Calculated properties

When C₇H₅ClN₄ (P-1) is calculated with r2SCAN+rVV10, the electron effective mass along a direction 3° from [100] is 3.0 mₑ and the m_e* at 6° from b is 7.8 mₑ.

When SbS₂ (C2/m) is calculated with HSE06+SOC, the electrical conductivity per relaxation time σ/τ of the undoped material at 900 K is 0.0038 ×10¹⁸ per Ω m s.

We ran r2SCAN+rVV10 on Na₂S₄O₆·2H₂O (C2) and found that its net magnetic moment μ is 0.00 μB per atom.

We ran r2SCAN meta-GGA on Bi₂CuIrO₈ (Cmmm) (300 K) and found that its heat-carrier mean free path (median) is 29 nm, its median v_g (heat carriers) is 2.8 km/s and its median heat-carrier lifetime is 9.0 ps.

We ran r2SCAN meta-GGA on Mg₂IrAu (I4/mmm) and found that its volume is 15.8 A^3/atom.

We ran r2SCAN shifted to the HSE06 gap on CaP₃ (C2/m) and found that its calculated absorption onset energy minus bandgap is 0.39 eV, its direct absorption onset at α = 10 μm⁻¹ is 2.16 eV, its absorption coefficient at 589 nm from direct transitions is 7.9 per μm and its ideal solar cell efficiency for a 0.5 μm thick absorber with direct absorption only is 19.3 %.

When Cd₇STe₆ (R3m) is calculated with r2SCAN meta-GGA, the E_form is -0.57 eV per atom.

We ran HISS on BeZn₄S₄Te (R3m) and found that its volume is 20.2 A^3/atom.